At the r2SCAN level, a (101)-oriented Sc₂Mg₂CuAu₂Zn surface in P-4m2 (top layer CuZn, then 2 Sc and, on the other side, top layer 2 Mg, then 2 Au) shows an averaged surface energy E_surf of 1.29 J/m^2 and a mean direction-averaged surface stress (tensile positive) of 0.5 N/m.
According to r2SCAN, a (10-11)-oriented SmCrGe₃ surface in P6₃/mmc (top layer 2 Ge, then Cr and, on the other side, top layer Ge, then Sm) has an averaged surface energy E_surf of 1.04 J/m^2 and a mean direction-averaged surface stress (tensile positive) of 1.1 N/m.